formula; space group; case; method; electron effective mass m* [m_e]
ZrGeO4; Cmmm; -; LMBJ; 0.52
BeZnTe2; Cm; -; GLLB-SC; 0.43
C18H24N10O12Zn; P-1; -; r2SCAN+rVV10; 8.90
YScN2; Cmmm; -; DFT-HSE06; 0.24
FrAgCu2TeSe; Cm; SL with (m, n) = (1, 1); r2SCAN+D3(BJ)-ATM; 0.46
Sc3Y2Al2N7; R-3m; -; DFT-r2SCAN; 0.30
Ca3Fe3SbSi2O14; P321; -; r2SCAN+U; 6.10
Tl2PaI2Br4; C2/m; -; r2SCAN+rVV10; 4.80
CoZrSbO6; P4_2nm; -; r2SCAN+U; 24.00
PbZn3O4; P-4m2; -; DFT-PBEsol; 0.19
BaSrVF6; P-31c; -; r2SCAN+U; 0.56
BaI2·2H2O; C2/c; -; DFT-r2SCAN; 0.31